r2SCAN gives InPtHo (No. 189) a D_calc of 12.32 g/cm^3, a ΔE vs. competing phases of -67 meV/atom and an electronic density of states at the Fermi level N(EF) of 0.78 per eV per atom.
r2SCAN predicts that Be15CrSi16As32 (No. 82) has a D_calc of 4.11 g/cm^3, a ΔE vs. competing phases of 24 meV/atom and a cohesive energy per atom of 3.82 eV atom⁻¹.